Ir3Si (P4/mbm) | r2SCAN | net moment per formula unit: 0.00 μB
monoclinic Mg₂VFeO₅ (C2) | r2SCAN (remark: another spin order may be lower) | net moment: 2.00 μB/formula unit
tetragonal CoO₂ (cobalt dioxide) (I4/m) | r2SCAN | magnetic moment: 0.00 μB per formula unit
orthorhombic Ba₂Nb₂O₇ (Cmcm) | r2SCANh | magnetic moment per formula unit: 0.00 μB
trigonal Li₂ZrCl₆ (lithium zirconium chloride) (P-31m) | r2SCAN+rVV10 | net moment: 0.00 μB/formula unit
orthorhombic TaNbMnB₄ (Imm2) | HSE06 | magnetic moment per formula unit: 2.78 μB
trigonal Tl₂MnBr₅ (P3) | r2SCAN+U+rVV10 | net moment: 0.00 μB/formula unit
trigonal LiAgNpBr₆ (P-31c) | r2SCAN+U | total magnetic moment: 3.00 μB/formula unit
tetragonal Al₅Sb₄P (I4/mmm) | r2SCAN+rVV10 | magnetic moment per formula unit: 0.00 μB
Ba3Sn2O7 (I4/mmm) | HSEsol | net magnetic moment: 0.00 μB/formula unit
monoclinic CsAuI₃ (C2/m) | HSEsol | magnetic moment per formula unit: 0.00 μB
cubic PaSi₃ (Pm-3m) | PBEsol | net moment per formula unit: 0.00 μB